Simulation summary

r2SCAN+rVV10 run on stannite Cu2ZnSiTe4 (001) (space group I-42m) (remark: may be polar) finished: surface energy = 1.07 J/m2
r2SCAN+rVV10 run on BaAl2Sb2 (space group R-3m) finished: interband ε2 (0.5 eV) = 0.00, interband ε2 (0.75 eV) = 0.09, interband ε2 (1 eV) = 0.59, interband ε2 (1.25 eV) = 1.8, interband ε2 (1.5 eV) = 5.6, interband ε2 (2 eV) = 7.9
DFT-r2SCAN run on YCu6O8 (space group Fm-3m) finished: field gradient Vzz (Y) = -0.52 ×10²¹ V/m², field gradient's asymmetry (Y) = 0.00, field gradient Vzz (Cu) = -0.96 ×10²¹ V/m², field gradient's asymmetry (Cu) = 0.09, quadrupole coupling size (Cu) = 5.12 MHz, highest NQR line (Cu) = 2.56 MHz
DFT-HSE06 run on AgCoCl3, neutral Cl vacancy (site 1 of 3) in a sheet, periodic cell with 20 atoms (remark: not the ground state) finished: net spin moment of the cell = 11 μB, largest spin moment on one atom = 2.517 μB
DFT-PBEsol run on CdHfO3 (space group R-3) finished: formation energy = -2.61 eV/atom
DFT-r2SCAN run on SrCo4B4 (space group P4_2/n) finished: states at the Fermi level = 0.32 per eV per atom
r2SCAN+rVV10 run on Tl2TcCl4F2 (space group C2/m) finished: magnetic moment = 0.00 μB/atom
HISS run on ordered W0.5Mo0.5SiC2 (space group P3m1) finished: volume = 11.2 Å³/atom
DFT-r2SCAN run on scheelite SmVO4, for T = 300 K finished: cubic forces at classical thermal displacements percent of harmonic = 14, four phonon percent of heat carrying phonons scattering = 3, tunnelling percent of conductivity = 5
HSEsol+SOC run on AuInS2 (space group I-42d) finished: theoretical band gap = 0.17 eV
DFT-HSE06 run on monoclinic ZrO2 (space group P21/c), Si on Zr's site next to a vacancy of O finished: binding energy (positive if they attract) (Fermi level at the host's own trapped hole's level) = 0.53 eV, binding energy (positive if they attract) (Fermi level at mid-gap) = 1.11 eV, binding energy (positive if they attract) (between neutral defects) = 0.73 eV
DFT-r2SCAN run on Y3PbC (space group Pm-3m) finished: theoretical band gap = 0.00 eV